zinc hafnium tantalum oxide ZnHfTa2O8 [P-421m], (110) surface plane by HSE06, as a correction to r2SCAN => E_vac − EC (HSE06) 3.77 eV, surface ionisation energy calculated with HSE06 8.36 eV